DFT results

| Compound | Symmetry | Method | Remark | Result |
|---|---|---|---|---|
| CaCoO | #131 | DFT-PBEsol | another spin order may be lower | net magnetic moment 1.00 μB/formula unit |
| RbCaI3 | R3c | r²SCAN+rVV10 | - | magnetic moment per formula unit 0.00 μB |
| ZrZnBi2 | #59 | r²SCAN+rVV10 | - | magnetic moment per formula unit 0.00 μB |
| Mn4TiN5 | #87 | DFT-r2SCAN | - | magnetic moment 0.00 μB per formula unit |